## trigonal HgMg$_5$Se$_3$Te$_3$ [P3m1, No. 156]
HSE results
calculated direct band gap: 1.553 eV

## monoclinic Br$_8$OOs$_2$ [C2/m, No. 12]
r²SCAN+rVV10 results
hole effective mass at 8 degrees from the direction perpendicular to the ab plane: 0.78 m_0
hole mass along the b-axis: 2.2 m_0
effective hole mass along a direction 8° from the a axis: 3.5 m_0

## tetragonal In$_5$LaZn (100) [P4/mmm, No. 123], terminated by LaZnIn$_2$ over 3 In
r²SCAN results
work function φ: 3.57 eV

## tetragonal CuGaS$_4$Zn$_2$ [I$\bar{4}$2m, No. 121]
r²SCAN results
mean Cu Bader volume: 14.0 Å^3
mean Zn Bader volume: 13.0 Å^3
mean Ga Bader volume: 12.5 Å^3
mean S Bader volume: 25.0 Å^3

## Ca3CdO4 [Pmmm], -1% biaxial strain in the (001) plane
r²SCAN+D3(BJ)-ATM results
frequency of the lowest Γ-point optical mode (negative values denote imaginary frequencies): 112.9 cm^-1
direction-averaged optical dielectric constant: 3.923
orientationally averaged refractive index in the long-wavelength limit: 1.981

## trigonal Ga$_3$S$_3$Si$_4$ (11$\bar{2}$0) [P3m1, No. 156]
r²SCAN+rVV10 results
surface energy per unit area: 1.18 J/m^2

## tetragonal ordered Zr$_{0.75}$Ti$_{0.25}$N [I4/mmm, No. 139]
HSEsol results
DOS near E$_F$ (about ±0.4 eV): 0.335 states/eV per atom

## tetragonal F$_4$LiPu [I4$_1$/a, No. 88]
r²SCAN shifted to the HSE06 gap results
ordinary refractive index at 589 nm: 1.55
index of refraction along c at a wavelength of 589 nm: 1.57

## cubic TiN(100)/cubic Ni(111) interface
r²SCAN+rVV10 results
work of interfacial separation: 2.49 J/m^2
minimum distance across the interface d$_{min}$: 2.05 Å
contact potential V$_c$: -2.15 eV

## monoclinic CsNpSe$_3$Tl [P2$_1$/m, No. 11], Np-237 Mossbauer data
r²SCAN+rVV10 results
δ(Np) relative to NpAl$_2$: 0.00 mm/s

## TaPt3Cu [C2/c]
r²SCAN results
ε$_2$^inter(0.5 eV): 68
ε$_2$^inter(0.75 eV): 46
ε$_2$^inter(1 eV): 33
ε$_2$^inter(1.25 eV): 28
ε$_2$^inter(1.5 eV): 25
ε$_2$^inter(2 eV): 27

## tetragonal Ca$_2$Cu$_3$P$_4$Pd [P$\bar{4}$m2, No. 115]
r²SCAN results
plasma energy: 4.16 eV
square root of the mean-square Fermi velocity: 5.32 ×10⁵ m/s
ρ·λ: 16.9 ×10⁻¹⁶ Ω m²
minimum unscreened plasma frequency: 3.32 eV
largest principal value of ω$_p$: 4.53 eV
ρλ product along the best axis: 14.7 ×10⁻¹⁶ Ω m²

## InSnS2 [P-1]
r²SCAN+rVV10 results
S 3p PDOS per atom integrated over occupied states: 4.6
occupied S 3p band centre relative to the VBM: -3.17 eV

## monoclinic CaClFeO$_2$ (001) [C2/m, No. 12], terminated by Cl over Ca, from the bulk band edges
HSE results
surface electron affinity (EA): 3.20 eV

## antifluorite Li2Te [Fm-3m], -1% biaxial strain in the (001) plane
r²SCAN+D3(BJ) results
calculated band gap: 2.84 eV

## tetragonal MgSnTe$_4$Tl$_2$ [I$\bar{4}$2m, No. 121]
an optimally tuned hybrid (PBE-based, with a spin-orbit correction) results
calculated E$_g$,dir − E$_g$,fund (OT hybrid functional): 0.02 eV

## Ag3NbS2Te2 [C2]
DFT-LDA results
remark: doubtful: it includes the strain energy of another functional's geometry
E$_f$: -0.23 eV/atom

## InOCl on SnSe2
r²SCAN+rVV10 with HSE06 band edges results
remark: this method failed a lab check: barrier for holes
VBO (SnSe$_2$ relative to InOCl): 2.21 eV

## La2InAlO6 [P21/c]
HSE results
clamped-ion dielectric permittivity ε(∞): 4.16
refractive index n: 2.04
birefringence: 0.032
reflectance in the transparent region below the gap: 0.117
electronic polarizability: 15.3 Å³ per formula unit

## cubic ordered Ga$_{0.75}$Al$_{0.25}$Sb [P$\bar{4}$3m, No. 215], missing Sb atom
HSE results
ε(1+/1-) − E$_v$: 0.47 eV
E$_c$ − ε(1+/1-): 0.60 eV
ε(1-/3-) − E$_v$: 0.79 eV
E$_c$ − ε(1-/3-): 0.28 eV

## rhombohedral Ca$_2$In$_3$Y$_2$ [R$\bar{3}$m, No. 166]
r²SCAN results
plasma energy: 2.51 eV
square root of the mean-square Fermi velocity: 3.17 ×10⁵ m/s
ρ·λ: 27.8 ×10⁻¹⁶ Ω m²
minimum unscreened plasma frequency: 2.38 eV
largest principal value of ω$_p$: 2.56 eV
ρλ product along the best axis: 26.2 ×10⁻¹⁶ Ω m²

## monoclinic N$_6$Ti$_5$Zn [C2/m, No. 12]
r²SCAN, quasi-harmonic to first order results
mean linear thermal expansion coefficient at 300 K from r2SCAN: 8.8 ×10⁻⁶ K⁻¹
r²SCAN mean coefficient of linear thermal expansion (CLTE) between 300 and 1000 K: 10.5 ×10⁻⁶ K⁻¹
thermodynamic Gruneisen parameter γ$_{th}$ at T = 300 K from the r2SCAN meta-GGA: 2.17
(∂P/∂T)_V at 300 K (r2SCAN): 7.16 MPa/K

## hexagonal Nb$_4$ScTe$_8$ [P6$_3$/mmc, No. 194]
r²SCAN+rVV10 results
density of states at the Fermi level: 0.41 per eV per atom

## rhombohedral Ca$_3$Nb$_2$O$_8$ [R$\bar{3}$m, No. 166]
SevenNet-0 (machine-learned potential) results
remark: without LO-TO splitting
ω$_{max}$(Γ): 874 cm^-1